Calculated properties

PBE+U gives Ba1 Bi2 Cr2 O7 (space group C2, monoclinic) a unit-cell volume of 444.5 Å³ and a number of formula units Z of 2.
r2SCAN+rVV10 predicts that zinc-blende InSb has a unit-cell volume (8 atoms) of 277.3 Å³ and a volume per atom of 34.66 Å³.
r2SCAN meta-GGA predicts that Cu3 Ni1 (space group Cmmm, orthorhombic) has a unit-cell volume of 89.60 Å³ and a number of atoms in the cell of 8.
DFT (PBEsol) gives R8 Si (space group R-3) a unit-cell volume (hexagonal axes, 24 atoms) of 425.5 Å³.